DFT results

Task: estimate the r2SCAN+rVV10 result for HgWI6 [P-1].
Answer: cell volume V 581.6 Å³, number of atoms in the cell 16 and volume per atom 36.35 Å³

Q: What does r2SCAN+D3(BJ)-ATM give for Ta2O5 [Cmmm]?
A: The cell volume V is 192.4 Å³, the number of formula units Z is 2 and the volume per atom is 13.74 Å³.

Q: What does r²SCAN give for PtCu6Au [Fm-3m]?
A: The cell volume V is 407.4 Å³, the number of formula units Z is 4 and the volume per atom is 12.73 Å³.

Q: What does r2SCAN+rVV10 give for La2GaBi4 [P-4m2]?
A: The cell volume V is 216.5 Å³ and the number of atoms in the cell is 7.

Task: estimate the GGA-PBEsol result for Ag4LiI5 [R-3m].
Answer: cell volume V (hexagonal axes) 800.1 Å³ and number of formula units Z 3

Task: estimate the MACE-MPA-0 (machine-learned potential) result for FeSn2 [P4/mmm].
Answer: cell volume V (3 atoms) 61.43 Å³

Q: What does PET-OMat-S (machine-learned potential) give for PtRh4Ti5 [P4/mmm]?
A: The cell volume V is 152.1 Å³, the number of formula units Z is 1 and the volume per atom is 15.21 Å³.

Task: estimate the Stillinger-Weber (force field) result for Hg3STe2 [Cm].
Answer: cell volume V (Z = 2) 366.3 Å³ and volume per atom 30.53 Å³

Task: estimate the r2SCAN+U result for YMnO2(BO3) [P212121].
Answer: cell volume V 334.7 Å³ and number of atoms in the cell 32

Q: What does r2SCAN+rVV10 give for AgInSiSe4 [I-4]?
A: The cell volume V (14 atoms) is 354.9 Å³.

Task: estimate the r²SCAN result for Al2Se5 [I4/m].
Answer: cell volume V (14 atoms) 352.6 Å³ and volume per atom 25.19 Å³

Q: What does vdW-DF-C09 give for AuAg2I3 [Cmcm] (remark: doubtful: it relaxed to a cell whose proportions differ from the given one's by over 8%)?
A: The cell volume V is 663.8 Å³ and the number of formula units Z is 4.

Task: estimate the GGA-PBE result for CsK3 [Fm-3m] (remark: doubtful).
Answer: cell volume V 1293 Å³, number of formula units Z 4 and volume per atom 80.80 Å³

Q: What does LDA give for rock salt ScN [Fm-3m]?
A: The cell volume V is 87.00 Å³ and the number of atoms in the cell is 8.

Task: estimate the HSE result for Ba2La2O2Se3 [C2/m].
Answer: cell volume V (18 atoms) 503.5 Å³

Task: estimate the GGA-PBEsol result for Ga2BN2Sb [Cm].
Answer: cell volume V (12 atoms) 180.6 Å³

Task: estimate the r2SCAN+D3(BJ) result for C9H8BrNO2 [P-1].
Answer: cell volume V (42 atoms) 428.0 Å³ and volume per atom 10.19 Å³

Task: estimate the GGA-PBE result for face-centered cubic Au (remark: doubtful).
Answer: cell volume V 72.62 Å³, number of atoms in the cell 4 and volume per atom 18.16 Å³

Q: What does B3LYP give for L12 ScPt3?
A: The cell volume V (4 atoms) is 65.68 Å³.

Task: estimate the MACE-MPA-0 (machine-learned potential) result for YSc4 [I4/mmm].
Answer: cell volume V 261.6 Å³ and number of atoms in the cell 10

Task: estimate the r2SCAN+rVV10 result for K2PtTe2 [Immm].
Answer: cell volume V 317.6 Å³ and number of formula units Z 2

Task: estimate the GGA-PBEsol result for Pd17Se14 [Cmmm].
Answer: cell volume V 2292 Å³ and number of formula units Z 4

Q: What does r²SCAN give for K3BiO3 [I-43m]?
A: The cell volume V (56 atoms) is 1221 Å³.

Task: estimate the vdW-DF2 result for Na2MnGe2Se6 [I4/mcm].
Answer: cell volume V 1291 Å³ and number of atoms in the cell 44

Q: What does r²SCAN give for Li2YbIn [Fm-3m]?
A: The cell volume V is 336.2 Å³ and the number of atoms in the cell is 16.

Q: What does r²SCAN give for beta2-Na2ThF6?
A: The cell volume V is 117.5 Å³, the number of atoms in the cell is 9 and the volume per atom is 13.05 Å³.

Task: estimate the r²SCAN result for La2Co12P7 [P-6].
Answer: cell volume V (Z = 1) 262.7 Å³

Task: estimate the GGA-PBEsol result for SnS3 [P4/nmm].
Answer: cell volume V (8 atoms) 163.3 Å³

Q: What does r2SCAN+D3(BJ) give for InB7N8 [Imm2]?
A: The cell volume V is 328.0 Å³ and the number of atoms in the cell is 32.

Task: estimate the rigid-ion Morse (force field) result for LiCo2AlO4 [C2/m].
Answer: cell volume V 138.0 Å³ and number of formula units Z 2

Task: estimate the MS2 result for rock salt CaO [Fm-3m].
Answer: cell volume V 110.3 Å³ and number of atoms in the cell 8

Q: What does SevenNet-l3i5 (machine-learned potential) give for ScIn3O6 [R3]?
A: The cell volume V (hexagonal axes, 30 atoms) is 388.1 Å³ and the volume per atom is 12.94 Å³.